Within r2SCAN+rVV10, PbIn4Ge3Te4 (Pm, #6) (+2.25% isotropic strain within the (001) plane) is found to have a volume of 33.7 Å³ per atom. Within r2SCAN+rVV10, PtPdSe2 (Pmmm, #47) is found to have a shear modulus of 18 GPa and a Young's modulus of 51 GPa.